First-principles data

* monoclinic ZnPb₂S₂Se (C2, no. 5): vdW-DF2 unit cell volume (12 atoms) 343.3 Å³
* monoclinic InAl₄Sb₅ (Cm, no. 8): SevenNet-l3i5 (machine-learned potential) cell volume V 628.1 Å³, number of formula units Z 2
* SnPb3S2Se2 (Cm): MACE-MPA-0 (machine-learned potential) conventional cell volume (Z = 2) 452.7 Å³
* Co3Rh2PtNi2 (Cm): PET-OMat-S (machine-learned potential) unit cell volume (16 atoms) 199.2 Å³
* Ni2ZnGe (P4/mmm): r2SCAN conventional cell volume 47.40 Å³, number of atoms in the cell 4
* rhombohedral Tl₂NbSe₂ (R3m, no. 160): r²SCAN+rVV10 unit cell volume (hexagonal axes) 380.6 Å³, number of atoms in the cell 15
* cubic ordered ZnTe₀.₇₅Se₀.₂₅ (P-43m, no. 215): r²SCAN+D4 conventional cell volume (8 atoms) 213.9 Å³
* rhombohedral CaPtF₆ (R-3, no. 148): r²SCAN+rVV10 volume of the conventional unit cell (hexagonal axes) 334.1 Å³, number of formula units Z 3
* orthorhombic YCo₂GeAs (Fmm2, no. 42): PET-OMat-S (machine-learned potential) conventional cell volume (20 atoms) 317.4 Å³
* zinc-blende AlAs (F-43m): revTPSS unit-cell volume 183.8 Å³, number of atoms in the cell 8
* trigonal Al₃BN₂P₂ (P3m1, no. 156): vdW-DF2 unit cell volume 110.5 Å³, number of atoms in the cell 8, volume per atom 13.82 Å³
* orthorhombic U₃O₈ (Cmmm, no. 65): PBEsol volume of the unit cell 328.4 Å³, number of formula units Z 2
* pyrite-type CdO₂: r²SCAN+rVV10 volume of the unit cell 148.1 Å³, number of formula units Z 4
* monoclinic InGa₂AlN₂P₂ (Pm, no. 6): PET-OMAD-S (machine-learned potential) cell volume 130.3 Å³, number of formula units Z 1, volume per atom 16.29 Å³
* monoclinic HfSi₂N₄ (Cc, no. 9): r2SCAN unit cell volume (Z = 8) 686.0 Å³, volume per atom 12.25 Å³
* monoclinic NaH₂N (Cm, no. 8): PET-OMAD-S (machine-learned potential) cell volume (Z = 2) 76.52 Å³